Simulation summary

Formula, Symmetry, Case, Method, Adsorption energy of the undissociated NH₃ molecule with the r²SCAN meta-GGA [eV]
monoclinic Mo₃K₂Se₁₈, P2₁, (100) facet, DFT (r2SCAN), -0.52
tetragonal ZrHf₂As, P4₂/n, (110) facet, DFT (r2SCAN), -1.07